DFT results

Crystal; Space group; Method; C_abs/V of a small sphere in water (400–700 nm) [μm²/μm³]; C_abs/V of a small sphere in water (700–1350 nm) [μm²/μm³]
Cr2 V2 W3; #166; r2SCAN meta-GGA; 9.8; 3.8
Ir1 Zr1; #63; r2SCAN meta-GGA; 12; 4.0
Ca1 Pt3 Sn2; #191; r2SCAN meta-GGA; 22; 5.3
CaAgGa4; Cmcm; r2SCAN meta-GGA; 11; 2.5
Sr2Au2Bi3; C2/m; r²SCAN+rVV10; 16; 4.8
Mn5Si3-type Nb5Si3; -; r2SCAN meta-GGA; 12; 4.3
Ca3 Pd1 Zn1; #11; r2SCAN meta-GGA; 43; 5.1
Hf2 Mg2 Sc3; #65; r2SCAN meta-GGA; 16; 5.1